r2SCAN+rVV10 gives Cu$_{2}$Pb$_{3}$I$_{8}$ [C2/m] a volume of the unit cell (26 atoms) of 993.2 Å³ and a volume per atom of 38.20 Å³.

HSE06 predicts that InPdPt [C2/m] has a volume of the unit cell (12 atoms) of 199.0 Å³.